Computed values

| Formula | Space group | System | Method | Remark | Result |
|---|---|---|---|---|---|
| Hg₂GeO₄ | Fddd, orthorhombic | Hgᵢ defect, in equilibrium with the phases into which the crystal would decompose | r2SCAN+rVV10 with HSE06 band edges | further charges may be stable | E_form at the VBM (q = 0) 3.20 eV |
| Pd₇Cu₄Sn | P3̄m1, trigonal | - | r2SCAN meta-GGA | - | plasma frequency 5.13 eV; Fermi-surface rms average of vF 6.05 ×10⁵ m/s; ρλ 12.0 ×10⁻¹⁶ Ω m²; minimum plasma frequency 4.91 eV; maximum plasma frequency 5.55 eV; product of bulk resistivity and mean free path (ρ0λ) along the optimal axis 11.4 ×10⁻¹⁶ Ω m² |
| KTl₂CaCl₅ | Cmc2₁, orthorhombic | - | r2SCAN+rVV10 | - | EFG tensor eigenvalue Vzz for K -2.80 ×10²¹ V/m²; asymmetry parameter of the electric field gradient at K 0.77; K NQCC (absolute value) 4.08 MHz; highest nuclear quadrupole resonance frequency of potassium 2.24 MHz; EFG tensor eigenvalue Vzz for Ca 1.18 ×10²¹ V/m²; asymmetry parameter of the electric field gradient at Ca 0.38 |
| NdScGe | I4/mmm, tetragonal | - | r2SCAN meta-GGA | - | ε2^inter(0.5 eV) 19; ε2^inter(0.75 eV) 15; ε2^inter(1 eV) 16; ε2^inter(1.25 eV) 16; ε2^inter(1.5 eV) 18; ε2^inter(2 eV) 19 |
| BaAuInAl₂ | I4mm, tetragonal | - | r2SCAN meta-GGA | - | ε2^inter(0.5 eV) 28; ε2^inter(0.75 eV) 22; ε2^inter(1 eV) 23; ε2^inter(1.25 eV) 29; ε2^inter(1.5 eV) 21; ε2^inter(2 eV) 21 |
| TiNb2Ga | P4/mmm | - | r2SCAN meta-GGA | - | intensity reflection coefficient at 450 nm 56 %; intensity reflection coefficient at 550 nm 57 %; intensity reflection coefficient at 633 nm 61 %; intensity reflection coefficient at 650 nm 61 % |
| LaAmBr₄ | C2/c, monoclinic | - | r2SCAN+rVV10 | - | hole effective mass along the c axis 0.10 m0; effective mass of holes normal to the (100) plane 9.9 m0 |
| HfMnIr₂ | Pmmm, orthorhombic | - | r2SCAN meta-GGA | - | Fermi-level density of states 0.27 per eV per atom |
| ZrV(PO₄)₂ | C2/m, monoclinic | - | HSE06 hybrid DFT | - | optical permittivity ε_opt 3.29; RI 1.81; linear birefringence 0.119; reflectivity below the band gap 0.084; electronic polarizability 14.8 Å³ per formula unit |
| ordered In₀.₄Al₀.₆Sb(100) surface | I4̄m2, tetragonal | 8.9 Å film | DFT-LDA | doubtful: it includes the strain energy of another functional's geometry | specific surface energy 0.62 J/m² |
| Sr₃Fe₃TaSi₂O₁₄ | P321, trigonal | at 300 K | r2SCAN+U | - | phonon frequency below which 50% of the heat is carried 63 cm⁻¹; phonon frequency below which 90% of the heat is carried 305 cm⁻¹ |
| In2Po5 | C2/m | - | r2SCAN+rVV10 shifted to the HSE06 gap | - | refractive index extrapolated to infinite wavelength 4.22; optical permittivity ε_opt 17.8; refractive index at 589 nm 4.61; long-wavelength birefringence 1.040; optical birefringence at 589 nm 0.304; photon energy at which the direct absorption coefficient reaches 1 μm⁻¹ 0.94 eV |
| Ca3(PO4)2 | Amm2 | - | r2SCAN meta-GGA | - | band gap Eg neglecting spin-orbit coupling (r2SCAN) 5.30 eV |
| YSn₃N₄ | P6₃/mmc, hexagonal | - | optB88-vdW | - | formation energy from the elements -0.32 eV per atom |
| CuO | P4₂/mmc, tetragonal | Cu 2p core level, reference: copper, in space group 225 | r2SCAN meta-GGA | Divalent Cu's line probably comes out about 2 eV too low, so even the shift's sign may be wrong | initial-state contribution to the binding energy shift 0.32 eV |
| CrMn₄Ga | C2/m, monoclinic | - | r2SCAN meta-GGA | - | Cr 3d PDOS per atom integrated over occupied states 5.0; chromium 3d band centre (filled states only, Fermi level at zero) -2.67 eV; Mn 3d PDOS per atom integrated over occupied states 5.6; manganese 3d band centre (filled states only, Fermi level at zero) -3.54 eV; Ga 4s PDOS per atom integrated over occupied states 1.4; gallium 4s band centre (filled states only, Fermi level at zero) -7.19 eV |